DFT-PBEsol gives hexagonal TiOsP (space group P$\bar{6}$2m, no. 189) a volume of the unit cell of 122.8 Å³ and a number of formula units Z of 3.
DFT-r2SCAN gives rhombohedral CoMnN$_2$ (space group R$\bar{3}$m, no. 166) a cell volume (hexagonal axes) of 101.2 Å³ and a number of formula units Z of 3.